[r²SCAN] Sc₄Ni₃Si [Pmm2]: enthalpy of formation = -0.55 eV per atom
[HSE06] SrAg₂SiTe₄ [I222]: enthalpy of formation = -0.59 eV per atom
[r²SCAN+U] FeAlO₃ [P2/c]: enthalpy of formation = -2.52 eV per atom
[r²SCAN] Y2Rh3Ga5 [Ibam]: enthalpy of formation = -0.88 eV per atom